First-principles data

According to ensemble Monte Carlo (on r2SCAN's valleys corrected by HSE06), Na4CdP2 in Cc (bands: hse06, direction: fastest, kelvin: 300, field: 100, length: 50) has a maximum drift velocity of electrons of 1.95 10⁷ cm/s, a field at which electrons reach 90% of their maximum velocity of 28 kV/cm, a field at the electrons' peak velocity of 38 kV/cm, a fall of the electrons' velocity between the field of its maximum and twice that field of 33 %, a drift velocity of electrons at 100 kV/cm of 1.06 10⁷ cm/s and a mean energy of electrons at 100 kV/cm of 0.789 eV.
According to ensemble Monte Carlo (on r2SCAN's valleys corrected by HSE06, with an input set by hand), Na2HgSnS4 in I-4 (bands: hse06, direction: fastest, kelvin: 300, field: 100, length: 50, screening: 0.0439) (remark: with an input chosen by hand) has a maximum drift velocity of electrons of 1.15 10⁷ cm/s, a field at which electrons reach 90% of their maximum velocity of 45 kV/cm, a drift velocity of electrons at 100 kV/cm of 1.04 10⁷ cm/s, a mean energy of electrons at 100 kV/cm of 0.406 eV, a mean velocity of electrons over their first 50 nm at 100 kV/cm of 1.53 10⁷ cm/s and an electron mobility along the field by Monte Carlo of 310 cm²/(V s).